With DFT-PBEsol, we obtain for PbSiO$_4$ [I$\bar{4}$] a volume of 18.1 Å³ per atom.
With DFT-HSE06, we obtain for Na5Nd4Si4O16F [I-4] (remark: 4f levels left out) a theoretical band gap of 6.32 eV.
With DFT-r2SCAN, we obtain for ordered ZnGa$_{1.75}$Al$_{0.25}$ [P$\bar{3}$m1] a permittivity at 633 nm (ε1) of -28 and a permittivity at 633 nm (ε2) of 32.
Calculations on SrBi2Te4 [R-3m] with r2SCAN+rVV10 yield an energy above hull of 39 meV/atom, a cohesive energy of 3.17 eV/atom, a density of 6.74 g/cm³ and a formation energy with spin-orbit coupling of -0.674 eV/atom.
Calculations on Pd$_4$Cu$_5$Au$_2$ [C2/m] with DFT-r2SCAN yield a colour CIELAB (L*) of 82, a colour CIELAB (a*) of 1, a colour CIELAB (b*) of 5 and a colour CIELAB (C*) of 5.
Calculations on Ga4Al4AsPSb6 [Cm] with DFT-r2SCAN yield a density of states within about 0.4 eV of the Fermi level of 0.046 states/eV per atom.
Calculations on Th$_2$AsTe [R$\bar{3}$m] with r2SCAN+rVV10 yield a density of 9.50 g/cm³, an energy above competing phases of 3 meV/atom, a cohesive energy of 6.00 eV/atom and a states at Fermi level of 0.77 per eV per atom.
Calculations on Sr2Ni(SeO3)2Cl2 [P21/c] with DFT-HSE06 yield a sizes of the largest moments within atomic spheres (Ni) of 1.71 μB.
Calculations on La$_4$PtS$_7$ [C2/m] with DFT-r2SCAN yield a bulk modulus of 67 GPa.
Calculations on RbLuZnWO6 [P21] with r2SCANh yield a volume of 13.8 Å³ per atom.
Calculations on CrTi$_3$S$_6$ [P$\bar{3}$1c] with DFT-r2SCAN yield a log moment slope with log volume of 1.10 and a hydrostatic bulk modulus of 63.0 GPa.
With PET-OMat-S (machine-learned potential), we obtain for ordered Lu$_2$In$_{0.5}$Ga$_{0.5}$N [P$\bar{6}$m2] (fixed Y$_4$InGaN$_2$ cell) a shear modulus (Hill average) of 49.34 GPa, a Young's modulus (Hill average) of 116.6 GPa, an elastic constant C11 of 136.2 GPa, an elastic constant C12 of 34.35 GPa, an elastic constant C13 of 23.58 GPa and an elastic constant C33 of 116.5 GPa.
Calculations on C$_5$H$_5$Cl$_2$CuNO [P2$_1$/c] with r2SCAN+rVV10 yield an electron mass (along b) of 15 m_e and an electron mass (at 22° from [101]) of 15 m_e.
Calculations on CrAsO4 [Pnma] (at 600 K) with r2SCAN+U yield a frequency below which heat is carried in 100 nm grains (50%) of 98 cm-1 and a frequency below which heat is carried in 100 nm grains (90%) of 238 cm-1.
With r2SCAN+U, we obtain for Ca2Fe2O5 [Pbam] an energy above hull of 40 meV/atom and a density of 4.21 g/cm³. As measured, Ca2Fe2O5 (Pnma) has a density of 4.02 g/cm³ (single crystal, X-ray density, X-ray diffraction).
Calculations on Ag4Au5Sn [P4/mmm] with DFT-r2SCAN yield a plasma frequency of 6.77 eV, a rms Fermi velocity of 11.0 ×10⁵ m/s, a resistivity times mean free path of 12.3 ×10⁻¹⁶ Ω m², a lowest plasma frequency of 6.56 eV, a highest plasma frequency of 7.17 eV and a resistivity times mean free path along best axis of 11.5 ×10⁻¹⁶ Ω m².